First-principles data

## Ca2InSbAs [P21/m]
r2SCAN+rVV10 results
modulus of rigidity: 28.5 GPa
modulus of elasticity: 71.7 GPa
Poisson ratio (ν): 0.26
ρ: 4.78 g/cm^3
bulk modulus B: 49.4 GPa
universal anisotropy index A^U: 0.26

## Ba-Cu-Al compound Ba₃Cu₂Al₇ [R-3m]
r2SCAN results
modulus of rigidity: 33.0 GPa
modulus of elasticity: 82.1 GPa
Poisson ratio (ν): 0.24
ρ: 4.47 g/cm^3
bulk modulus B: 53.5 GPa
universal anisotropy index A^U: 0.23

## Sc-Ir-Cu compound Sc₃Ir₂Cu [Cmmm]
r2SCAN results
modulus of rigidity: 61 GPa
modulus of elasticity: 160 GPa

## Mg₄B₆O₁₂S [I-43m]
r2SCAN results
modulus of rigidity: 78.9 GPa
modulus of elasticity: 206 GPa
Poisson ratio (ν): 0.30
ρ: 2.83 g/cm^3
bulk modulus B: 176 GPa
universal anisotropy index A^U: 0.07